DFT results

r2SCAN predicts that Ba₃Pt₄Bi₄ intermetallic (space group #71) has a unit cell volume (22 atoms) of 645.7 Å³ and a volume per atom of 29.35 Å³.

r2SCAN predicts that RbCoO2 (space group Cmcm) has a unit cell volume of 312.2 Å³, a number of formula units Z of 4 and a volume per atom of 19.51 Å³.

r2SCAN gives Tc₁₃ZnSi₂₁P (space group #2) a unit cell volume (Z = 2) of 970.6 Å³.

r2SCAN gives Cr₅Se₇Cl (space group #160) a unit cell volume (hexagonal axes, 39 atoms) of 820.2 Å³.

rev-vdW-DF2 predicts that the manganese zirconium oxide MnZr₃O₈ (space group #166) has a unit cell volume (hexagonal axes) of 389.7 Å³ and a number of formula units Z of 3.

PBEsol gives the calcium lanthanum hydride CaLaH₅ (space group #160) a unit cell volume (hexagonal axes) of 245.9 Å³ and a number of formula units Z of 3.

r2SCAN predicts that AcMg2Pd2 (space group P4/nmm) has a unit cell volume of 227.7 Å³ and a number of formula units Z of 2.

r²SCAN+U predicts that the barium americium tungsten oxide Ba₂AmWO₆ (space group #12) has a unit cell volume of 310.8 Å³ and a number of atoms in the cell of 20.

GFN1-xTB (tight binding) gives Al3PAs2 (space group I-4m2) a unit cell volume (Z = 2) of 258.3 Å³.

SevenNet-l3i5 (machine-learned potential) predicts that WAu intermetallic (space group #221) has a unit cell volume of 34.04 Å³ and a number of formula units Z of 1.

r²SCAN+rVV10 gives InAsTe₃ (space group #8) a unit cell volume (10 atoms) of 298.2 Å³ and a volume per atom of 29.82 Å³.

rVV10 predicts that AlSiS (space group #12) has a unit cell volume (Z = 4) of 262.8 Å³.

r²SCAN+rVV10 predicts that CsAuAl2Br8 (space group R-3) has a unit cell volume (hexagonal axes, 36 atoms) of 1124 Å³ and a volume per atom of 31.21 Å³.

r2SCAN gives the chromium manganese boride Cr₂MnB₃ (space group #63) a unit cell volume (24 atoms) of 199.9 Å³.

SevenNet-l3i5 (machine-learned potential) gives CaCdGeP₂ (space group #186) a unit cell volume (Z = 2) of 238.6 Å³.

EAM (force field) gives Ti₂MoCu intermetallic (space group #225) a unit cell volume (16 atoms) of 255.1 Å³.